DFT results

When ScIn2F7 (space group Cm) is calculated with r²SCAN, the volume of the unit cell (40 atoms) is 583.6 Å³ and the volume per atom is 14.59 Å³.
We ran PET-OMat-S (machine-learned potential) on Mo4Mn5CrCo2 (space group C2/m) and found that its unit cell volume (Z = 2) is 295.4 Å³.
We ran PBEsol on LaNiRhSn2 (space group P4/nmm) and found that its unit cell volume is 203.4 Å³ and its number of formula units Z is 2.
When AgTaSiO5 (space group C2/c) is calculated with PBE, the unit cell volume (32 atoms) is 420.2 Å³.